tetragonal Mn4CsCl9 in I4_1/a, No. 88 / r²SCAN+U+rVV10 / elastic constant (C16): -1.8 GPa